CsRbPdH4 (space group Pmmm) was studied in DFT (r2SCAN), where its unit-cell volume equals 158.6 Å³ and its number of atoms in the cell equals 7.